First-principles data

compound  space group  theory  remark  result
hexagonal barium manganese trioxide  P63mc  DFT (PBE)  other calculations of this phase find no net moment  net magnetic moment 3.0 μB/formula unit
hexagonal dihafnium selenide  P63/mmc  DFT (r2SCAN)  -  magnetic moment 0.00 μB per formula unit
CrNbO4  P-1  HSEsol  -  total spin moment 0.00 μB/formula unit
FeAlO3  R3c  r2SCAN+U  -  net magnetic moment 0.00 μB per formula unit
tetragonal Ni9SiTe2  I4/mmm  DFT (r2SCAN)  the magnetic order is undecided  net magnetisation per formula unit 0.56 μB
monoclinic Tl3LaCu2S4  C2/m  r2SCAN+rVV10  -  magnetic moment 0.00 μB per formula unit
monoclinic La6TcCo  P21/m  r2SCAN+rVV10  -  magnetic moment per formula unit 0.00 μB
orthorhombic NaAlSe2  Fdd2  r2SCAN+rVV10  -  net magnetic moment 0.00 μB per formula unit
CaB2C2  I4/mcm  hybrid DFT (HSE06)  -  net magnetic moment 0.00 μB per formula unit
monoclinic Co2Pt2CuRu2  Pm  DFT (PBEsol)  another spin order may be lower  net magnetic moment 3.08 μB/formula unit
orthorhombic LuAgF4  Pnma  hybrid DFT (HSE06)  -  magnetic moment 0.00 μB per formula unit
Cs2LiMoF6  Fm-3m  DFT (PBEsol)  other calculations of this phase find no net moment  magnetic moment per formula unit 3.0 μB
monoclinic Rb3GdO3  C2/m  r2SCAN+rVV10  -  magnetic moment 0.00 μB/formula unit
cubic Li2PtSb  F-43m  DFT (r2SCAN)  -  net magnetic moment 0.00 μB per formula unit
rhombohedral Li2CrO3  R3m  r2SCAN+U  -  total spin moment per formula unit 0.00 μB
orthorhombic Hf3NiN  Cmcm  DFT (r2SCAN)  -  total magnetic moment per formula unit 0.00 μB
cubic MnNiAlSi  F-43m  DFT (PBEsol)  -  net moment per formula unit 0.31 μB
CuGaCl4  C2221  DFT (r2SCAN)  -  total spin moment 0.00 μB per formula unit
olivine magnesium manganese orthosilicate  -  DFT (r2SCAN)  -  magnetic moment 0.00 μB/formula unit
monoclinic BaSr3Ga  C2/m  DFT (r2SCAN)  -  net magnetisation per formula unit 0.00 μB
Eu2AgSi3  Fddd  DFT (r2SCAN)  -  magnetic moment 14.02 μB/formula unit
orthorhombic CoWTeO6  P21212  r2SCAN+U+rVV10  -  net magnetic moment 0.00 μB/formula unit
orthorhombic ScAlN2  Pmc21  DFT (r2SCAN)  -  net magnetic moment 0.00 μB per formula unit
cubic PbMn3Cr4O12  Im-3  PBE+U  another spin order may be lower  magnetic moment 23.0 μB per formula unit